tetragonal SrIrPtGa2 (P4/nmm, tetragonal)
functional: r2SCAN
L*: 83
a*: -4
yellowness (b*): 6
CIELAB chroma C*: 7